orthorhombic FrAg4Cl7 [Immm] by r2SCAN+rVV10 => net magnetization 0.07 μB/atom
ZnMnGe2O6 [C2/c] by r2SCAN+U => net magnetization 0.00 μB/atom
cubic Ti2VGa [Fm-3m] by DFT-r2SCAN => net magnetization 0.41 μB/atom
hexagonal Ti4AlC3 [P63/mmc] by DFT-r2SCAN => net magnetization 0.00 μB/atom
SnSe3 [P21/m] by r2SCAN+rVV10 => net magnetization 0.00 μB/atom
LaTc2Al2B [P4/mmm] by DFT-r2SCAN => net magnetization 0.04 μB/atom
CuAg3Au3Ga2 [P-62m] by DFT-r2SCAN => net magnetization 0.00 μB/atom
Am4O3Br4 [Pmm2] by r2SCAN+rVV10 => net magnetization 2.36 μB/atom
tetragonal Y6Co4AgAu [I4/mmm] by PBEsol+SOC => net magnetization 0.12 μB/atom
tetragonal Fe2PtAlC [P4/mmm], at the lattice parameters of Fe2NiAlC by DFT-PBEsol => net magnetization 0.16 μB/atom
orthorhombic KTlS [Pnma] by DFT-PBEsol => net magnetization 0.00 μB/atom
monoclinic Ba6ZnN2 [C2/m] by r2SCAN+rVV10 => net magnetization 0.00 μB/atom